Simulation summary

- Br8 Hg2 K1 Sn1 (#2): r²SCAN+rVV10 hole density-of-states effective mass 8.0 mₑ, 300 K effective density of valence-band states NV 5.7e+20 cm⁻³, energy separation to the next valence band of the same spin 1.45 eV
- C₂H₂CuN₃ (#2): r²SCAN+rVV10 hole density-of-states effective mass 5.5 mₑ, 300 K effective density of valence-band states NV 3.3e+20 cm⁻³, E(VB) − E(VB−1) 0.03 eV
- SiAsSe (Pnna): r²SCAN+rVV10 hole density-of-states effective mass 3.7 mₑ, 300 K effective density of valence-band states NV 1.8e+20 cm⁻³, E(VB) − E(VB−1) 0.00 eV
- SnSiSe3 (P21/c): r²SCAN+rVV10 hole density-of-states effective mass 2.6 mₑ, 300 K effective density of valence-band states NV 1e+20 cm⁻³, E(VB) − E(VB−1) 0.00 eV
- Cd1 I2 S6 (#12): r²SCAN+rVV10 hole density-of-states effective mass 7.0 mₑ, 300 K effective density of valence-band states NV 4.7e+20 cm⁻³, E(VB) − E(VB−1) 0.21 eV
- Bi1 Sb3 Te6 (#8): r²SCAN+rVV10 hole density-of-states effective mass 0.14 mₑ, 300 K effective density of valence-band states NV 1.3e+18 cm⁻³, E(VB) − E(VB−1) 0.62 eV
- F8 Hg1 O2 V2 (#2): r²SCAN+rVV10 hole density-of-states effective mass 7.2 mₑ, 300 K effective density of valence-band states NV 4.9e+20 cm⁻³, E(VB) − E(VB−1) 0.01 eV
- Br2 F4 Re1 Tl2 (#12): r²SCAN+rVV10 hole density-of-states effective mass 20 mₑ, 300 K effective density of valence-band states NV 2.3e+21 cm⁻³, energy separation to the next valence band of the same spin 0.23 eV